Task: estimate the GGA-PBE result for trigonal AgTlSe₂ (silver thallium selenide) in P3m1.
Answer: unit cell volume (4 atoms) 122.7 Å³

Q: What does rSCAN give for fcc palladium?
A: The cell volume V (4 atoms) is 59.96 Å³ and the volume per atom is 14.99 Å³.

Q: What does r2SCAN meta-GGA give for PdV47N24 in Cm?
A: The conventional cell volume (Z = 2) is 1496 Å³.

Task: estimate the PET-OMat-S (machine-learned potential) result for FeNiB2 in Imma.
Answer: cell volume 127.0 Å³ and number of formula units Z 4

Q: What does r2SCAN meta-GGA give for Ni3Se8 in R-3?
A: The volume of the conventional unit cell (hexagonal axes) is 638.6 Å³ and the number of formula units Z is 3.

Task: estimate the r2SCAN+rVV10 result for BiCuTe in C2/m.
Answer: unit-cell volume 347.2 Å³, number of atoms in the cell 12 and volume per atom 28.93 Å³

Task: estimate the MS2 result for monoclinic Al₂As₃GaInP in Pm.
Answer: cell volume V 188.1 Å³ and number of formula units Z 1

Task: estimate the GGA-PBEsol result for monoclinic Mn₂VS₄ (manganese vanadium sulfide) in C2/m.
Answer: unit-cell volume (Z = 2) 199.3 Å³

Q: What does r2SCAN+rVV10 give for SrZrSe3 in Pnma?
A: The cell volume V (Z = 4) is 515.0 Å³.

Q: What does MACE-MPA-0 (machine-learned potential) give for Sc2VNiO6 in P21/c?
A: The volume of the unit cell (20 atoms) is 210.1 Å³ and the volume per atom is 10.50 Å³.

Q: What does WC give for monoclinic Ta₆C₅ (tantalum carbide) in C2/m?
A: The cell volume is 260.8 Å³ and the number of formula units Z is 2.

Q: What does GGA-PBEsol give for monoclinic Ba₂CaO₃ (barium calcium oxide) in C2/c?
A: The unit-cell volume is 952.2 Å³ and the number of atoms in the cell is 48.